DFT results

Compound; Space group; System; Method; Result
LaPS; Pnma, No. 62; -; r2SCAN; average volume per atom 23.4 Å³ per atom
Co2H; P-3m1, No. 164; transition: Curie; r²SCAN linear response; "mean-field Curie temperature from linear-response theory 2424 K; Weiss constant θ from linear-response Jij 2424 K; magnon bandwidth from linear-response theory 1176 meV; spin wave stiffness coefficient calculated by the linear-response method 700 meV Å²"
Na2BeGeO4; Pc; no spin; r2SCAN; formation energy per atom -2.20 eV per atom
TlAlTe2; C2; no spin; r2SCAN; average volume per atom 35.7 Å³ per atom
MnBO3; R-3, No. 148; -; r²SCAN+rVV10; "theoretical density 4.25 g/cm^3; signed distance to the hull of all other phases (positive above) 10 meV per atom; cohesive energy 6.02 eV per atom"
Pt2Ca5; C2/c, No. 15; -; r2SCAN; "theoretical density 4.82 g/cm^3; signed distance to the hull of all other phases (positive above) -5 meV per atom; cohesive energy 3.85 eV per atom; total DOS at the Fermi energy 0.53 per eV per atom"
Co3Li4H12; Im-3m, No. 229; -; r2SCAN; "largest atom-resolved magnetic moment 0.34 μB; μ_0M_s 0.09 T; absolute value of the spin polarization at EF 100 %; energy advantage of parallel spin alignment over the best alternative arrangement 25 meV per magnetic atom"
Y2AsS; R-3m, No. 166; -; r2SCAN; "theoretical density 5.16 g/cm^3; signed distance to the hull of all other phases (positive above) 3 meV per atom; total DOS at the Fermi energy 0.30 per eV per atom"
Ti2WNbO8; Pm, No. 6; V_Ti[0] (site 1 of 2), 24-site supercell; r2SCAN; "average outward displacement of the defect's nearest neighbors 0.153 angstrom; max. displacement of host atoms 0.266 angstrom"
δ-SnAu; P6_3/mmc, No. 194; (11-20) in-plane biaxial strain of +1.6%, no out-of-plane cell relaxation; PET-MAD-S 1.6 (machine-learned potential); "strain energy per atom 6.356 meV per atom; mean in-plane stress σ∥ (positive = tensile) 2.587 GPa"
AuCs; Pm-3m, No. 221; biaxially strained by +2.4% in the (110) plane; PBEsol; "hole effective mass (harmonic mean over directions) 0.153 mₑ; VRH shear modulus G 7.55 GPa; Young's modulus E in the Hill approximation 18.92 GPa; strain energy per atom 3.322 meV per atom; mean in-plane stress σ∥ (positive = tensile) 0.594 GPa"
NiRb2O3; Cmcm, No. 63; -; r²SCAN+rVV10; computed energy gap 0.27 eV